First-principles data

We ran r²SCAN on monoclinic SrBiF7 (P2_1/m) and found that its mean Bader basin volume (Sr) is 16.4 Å³, its mean Bader basin volume (Bi) is 11.3 Å³ and its mean Bader basin volume (F) is 13.7 Å³.
We ran r2SCAN+rVV10 on Cu(C2SO4F3)2·4H2O (P-1) and found that its site moments (Cu) is 0.72 μB.
When trigonal In2Te (P-3m1) is calculated with HSE06+D3, the magnetic moment is 0.00 μB/atom.
We ran r²SCAN on monoclinic SrTiGe2O7 (C2) (remark: signs depend on the cell's orientation) and found that its piezoelectric stress coefficient (e34) is -0.68 C/m² and its piezoelectric stress coefficient (e36) is -0.15 C/m².
We ran r²SCAN on rhombohedral Co3In4 (R-3m) and found that its plasma frequency is 2.65 eV, its rms Fermi velocity is 2.74 ×10⁵ m/s, its resistivity times mean free path is 21.6 ×10⁻¹⁶ Ω m², its lowest plasma frequency is 1.97 eV, its highest plasma frequency is 2.94 eV and its resistivity times mean free path along best axis is 17.9 ×10⁻¹⁶ Ω m².
We ran r²SCAN on tetragonal La4PdGe2 (I-42d) and found that its volume is 29.0 Å³/atom.
We ran r2SCAN+rVV10 on monoclinic K2CuTe2 (C2/m) and found that its states at the Fermi level per eV per atom of its element (Cu 3d) is 0.21, its states at the Fermi level per eV per atom of its element (Te 5s) is 0.011 and its states at the Fermi level per eV per atom of its element (Te 5p) is 0.54.
When tetragonal Ca5Bi2O2 (P4/mmm) is calculated with MACE-MPA-0 (machine-learned potential), the shear modulus (Hill average) is 28.65 GPa, the Young's modulus (Hill average) is 70.76 GPa, the elastic constant C11 is 68.06 GPa, the elastic constant C12 is 44.22 GPa, the elastic constant C13 is 22.45 GPa and the elastic constant C33 is 85.74 GPa.